Simulation summary

hexagonal LiBC (lithium borocarbide) [P63/mmc], temperature: 300 / Boltzmann equation in r2SCAN+rVV10 / isotropically averaged lattice contribution to the thermal conductivity at room temperature (vdW-corrected r2SCAN): 98.0 W/mK / 300 K lattice thermal conductivity (LTC) in the lowest-κ direction from r2SCAN Boltzmann transport calculations: 27.84 W/mK / max/min LTC anisotropy at room temperature (DFT-r2SCAN + BTE): 4.76 / mean ratio of phonon line width to phonon frequency at room temperature (DFT-BTE, r2SCAN): 0.66 % / Wigner coherence term as a fraction of the total lattice thermal conductivity at room temperature (r2SCAN, Boltzmann transport): 0.36 %